Simulation summary

| formula | symmetry | functional | formation energy [eV/atom] |
|---|---|---|---|
| CuCoO(AsO₄) | #2 | r²SCAN+U+rVV10 | -1.18 |